r2SCAN gives KTaO4H2 [P31m] a conventional cell volume (24 atoms) of 281.0 Å³.
PBEsol gives Y5S7 [C2/m] a conventional cell volume (Z = 2) of 529.7 Å³.